| Crystal | Symmetry | Method | Energy required to release solid I [eV per atom] | First-step mass loss due to I release [%] |
|---|---|---|---|---|
| CaI6Sc2 | P312 | r2SCAN+rVV10 | 1.89 | 11.4 |